First-principles data

r²SCAN+D3(BJ) gives a free-standing 2D crystal of In<sub>4</sub>Te<sub>2</sub>SeS (Cm, No. 8) (2-layer-thick film) an energy of cleavage of 0.26 J/m2.
PBE+D3(BJ) predicts that a free-standing 2D crystal of ScAgP<sub>2</sub>S<sub>6</sub> (P-31c, No. 163) (2-layer-thick film) has an energy of cleavage of 0.34 J/m2.
PET-OMAD-S+D3(BJ) (machine-learned potential) predicts that a free-standing 2D crystal of Sn<sub>2</sub>GeSe<sub>6</sub> (C2/m, No. 12) (2-layer-thick film) has an energy of cleavage of 0.62 J/m2.
rVV10 gives a sheet of MgSiTe3 (R3m) (2 layers) an energy of cleavage of 0.39 J/m2.
PBE+D3(BJ) predicts that a free-standing 2D crystal of W<sub>4</sub>As<sub>3</sub>Te<sub>2</sub>I<sub>3</sub> (Pm, No. 6) (1-layer) has an energy of cleavage of 0.60 J/m2.
DFT-LDA gives a free-standing 2D crystal of Mo<sub>2</sub>S<sub>3</sub>Se (P2<sub>1</sub>/m, No. 11) (1-layer) an energy of cleavage of 0.27 J/m2.
PBE+D3(BJ) predicts that a free-standing 2D crystal of LaTe<sub>3</sub> (Cmcm, No. 63) (2-layer-thick film) (remark: doubtful) has an energy of cleavage of 0.60 J/m2.
PBE+D3(BJ) gives a free-standing 2D crystal of Sb<sub>2</sub>Te<sub>3</sub> (Pnma, No. 62) (2-layer-thick film) an energy of cleavage of 0.56 J/m2.